Calculated properties

BaMn3O4 (No. 40) was studied in r2SCAN+U, where its density equals 4.91 g/cm³. Cu2MnSn (No. 63) was studied in optB88-vdW, where its net magnetic moment equals 0.86 μB per atom. In the lab, Cu2MnSn (Heusler, Fm-3m) shows a saturation moment per atom of 1.03 μB (0 K). AgZnVO4 (No. 82) was studied in G0W0 with the Bethe-Salpeter equation (from r2SCAN) (remark: estimated for the indirect exciton, with the direct one at 3.39 eV), where its calculated optical gap by G0W0 and the Bethe-Salpeter equation equals 3.23 eV. V3Mn2 (P4/nmm) was studied in r2SCAN meta-GGA, where its density equals 6.54 g/cm³, its cohesive energy equals 4.22 eV/atom and its states at Fermi level equals 0.824 per eV per atom. Within r2SCAN meta-GGA, K3Y3Sb4 (No. 220) is found to have a formation energy of -0.62 eV per atom. Within HSE06 hybrid DFT, RbFeBrCl2 (No. 72) is found to have a calculated least direct gap of 3.67 eV. SnSi3 (P3m1) (+1% biaxial strain in the (0001) plane) was studied in GFN1-xTB (tight binding), where its energy relative to the unstrained cell equals 1.977 meV/atom and its mean in-plane stress, positive in tension equals 1.336 GPa. Within r2SCAN meta-GGA, Zr2TaC3 (No. 164) is found to have a formation energy of -0.99 eV per atom. Within r2SCAN meta-GGA, B2 RhSi is found to have a density of 8.46 g/cm³, an energy above competing phases of 339 meV/atom, a cohesive energy of 5.56 eV/atom and a states at Fermi level of 0.91 per eV per atom. Measurements on it find a density of 8.4 g/cm³ (B2, X-ray density). A sheet of SnPtS2Se2 (No. 6) (2 monolayers) was studied in SevenNet-l3i5+D3(BJ) (machine-learned potential), where its cleavage energy equals 0.48 J/m². Within DFT (PBE), HfZrO4 (P-4m2) (+2% uniaxial strain along [100], other dimensions held) is found to have a calculated smallest direct gap of 4.215 eV. Within DFT-LDA, LuLiH2F2 (No. 160) (pressurized to 8 GPa) is found to have a calculated smallest direct gap of 3.300 eV. Within r2SCAN meta-GGA, TiSi5O12 (No. 119) is found to have a formation energy of -3.01 eV per atom. Within r2SCAN meta-GGA, GdMg5Rh4 (No. 83) is found to have a net magnetic moment of 0.00 μB per atom. Within PET-OMAD-S (machine-learned potential), ZnPbPAs (No. 24) is found to have a lowest optical phonon at the zone centre (negative if imaginary) of 41.39 cm⁻¹. Within r2SCAN+rVV10, CrTcI6 (No. 84) is found to have a net magnetic moment of 0.12 μB per atom. VWN2 (No. 44) was studied in PET-OMat-S (machine-learned potential), where its lowest optical phonon at the zone centre (negative if imaginary) equals 253.4 cm⁻¹. InSnSeCl (No. 31) was studied in rev-vdW-DF2, where its volume equals 27.9 Å³ per atom. Within r2SCAN+rVV10, Sr4PbSn (No. 11) is found to have a hole mass in the heaviest direction of 1.82 mₑ, a holes' distance to the next band at their edge of 0.28 eV, an electrons' least distance to the next band, among the states near their edge of 0.28 eV, a holes' least distance to the next band, among the states near their edge of 0.18 eV, a mean mass of the heavier carrier of 0.37 mₑ and a contrast between the electrons' and the holes' directions of 49.3. GaAl2AsSb2 (P3m1) (-2.25% biaxial strain in the (0001) plane) was studied in GW (G0W0 from PBE), where its calculated smallest direct gap equals 0.804 eV. Within r2SCAN meta-GGA, GeSiO4 (F-43m) (remark: doubtful) is found to have a hole mass (harmonic mean over directions) of 1.705 m_e. K2SrMgBi2 (No. 26) was studied in r2SCAN+rVV10, where its density equals 4.80 g/cm³, its energy above competing phases equals -2 meV/atom and its cohesive energy equals 2.54 eV/atom. Within PBEsol with the coupling to phonons, RhCdSb (No. 216) is found to have a Sommerfeld coefficient γ of 7.38 mJ/(mol K²). Within r2SCAN meta-GGA, Mn4Co3Al (No. 160) is found to have a density of 7.25 g/cm³, a cohesive energy of 4.09 eV/atom and a states at Fermi level of 0.35 per eV per atom.